Simulation summary

(100)-oriented marcasite-type copper diselenide surface, outermost layer Se, subsurface Cu; r2SCAN; outward displacement of the outermost Se atoms relative to the slab centre -0.01 Å
K2U3O8(IO3)4 in P-1, (011) surface, ending in K over O; r2SCAN; outward displacement of the outermost K atoms relative to the slab centre -0.30 Å
(001)-oriented paramontroseite vanadium(IV) oxide surface, outermost layer O, subsurface O and V; r2SCAN; outward displacement of the outermost O atoms relative to the slab centre -0.11 Å
(010)-oriented K3NbS4 surface in Pnma, no. 62, outermost layer K, subsurface S; r²SCAN+rVV10; outward displacement of the outermost K atoms relative to the slab centre -0.17 Å
(012)-oriented C4H8Li2O8 surface in P-1, no. 2, outermost layer CHO2, subsurface LiC2H3O; r²SCAN+rVV10; outward displacement of the outermost C atoms relative to the slab centre -0.73 Å; outward displacement of the outermost H atoms relative to the slab centre -0.51 Å
(211)-oriented B2 caesium chloride surface, outermost layer CsCl, subsurface CsCl; r²SCAN+rVV10; outward displacement of the outermost Cs atoms relative to the slab centre -0.04 Å; outward displacement of the outermost Cl atoms relative to the slab centre -0.03 Å
AgGeSeS2 in C2/m, (20-1) surface, ending in Se over Ag; r²SCAN+rVV10; outward displacement of the outermost Se atoms relative to the slab centre -0.09 Å
(101)-oriented SrAu2O4 surface in I41/a, no. 88, outermost layer a half-occupied layer of Au, subsurface Sr; r2SCAN; outward displacement of the outermost Au atoms relative to the slab centre -0.38 Å
(001)-oriented ordered Sr3BiAs0.5P0.5 surface in P21/c, no. 14, outermost layer a half-occupied layer of Sr2Bi2, subsurface 2 Sr; r²SCAN+rVV10; outward displacement of the outermost Sr atoms relative to the slab centre 0.00 Å; outward displacement of the outermost Bi atoms relative to the slab centre -0.27 Å
(110)-oriented Heusler Fe2TiGa surface, outermost layer Fe2TiGa, subsurface Fe2TiGa; r2SCAN; outward displacement of the outermost Fe atoms relative to the slab centre -0.14 Å; outward displacement of the outermost Ti atoms relative to the slab centre 0.01 Å; outward displacement of the outermost Ga atoms relative to the slab centre 0.04 Å
(100)-oriented Ba4Si3Br2 surface in P21/c, no. 14, outermost layer Br, subsurface Br and Ba; r²SCAN+rVV10; outward displacement of the outermost Br atoms relative to the slab centre -0.28 Å
(100)-oriented LaCF surface in C2/m, no. 12, outermost layer F, subsurface La; r2SCAN; outward displacement of the outermost F atoms relative to the slab centre -0.43 Å
(010)-oriented beta-Gd2B4O9 surface, outermost layer O, subsurface Gd; r2SCAN; outward displacement of the outermost O atoms relative to the slab centre -0.15 Å
HoNiO3 (holmium nickel oxide) in Pnma, no. 62, (121) facet, outermost layer O, subsurface 4 O and Ho; r2SCAN; outward displacement of the outermost O atoms relative to the slab centre -0.75 Å
(010)-oriented La3InO3 surface in C2/m, no. 12, outermost layer La3InO3, subsurface La3InO3; r2SCAN; outward displacement of the outermost La atoms relative to the slab centre -0.07 Å; outward displacement of the outermost In atoms relative to the slab centre -0.57 Å
(110)-oriented bcc elemental magnesium surface, outermost layer Mg, subsurface Mg; r2SCAN; outward displacement of the outermost Mg atoms relative to the slab centre 0.05 Å